Computed values

Sr2HfO4 (P4_2/ncm) was studied in GW (G0W0@r²SCAN), where its computed band gap equals 6.2 eV.
A random alloy of BaMo0.9W0.1O4 (I41/a) was studied in HSE06 hybrid DFT, where its computed band gap with SOC equals 5.59 eV, its computed bowing parameter b of the energy gap equals 0.75 eV and its optical bowing coefficient including spin–orbit interaction equals 0.81 eV.
Within r2SCAN meta-GGA, SrPdIrO6 (P-31c) (at a temperature of 600 K) is found to have an a-axis lattice thermal conductivity of a single 100 nm grain of 3.2 W/(m K), a single-grain lattice thermal conductivity κl (b axis, 100 nm grain) of 3.2 W/(m K) and a c-axis lattice thermal conductivity of a single 100 nm grain of 1.4 W/(m K).
Fe5NiPt6 (Cmmm) was studied in r²SCAN + spin-orbit coupling, where its spin-only magnetisation equals 1.38 T.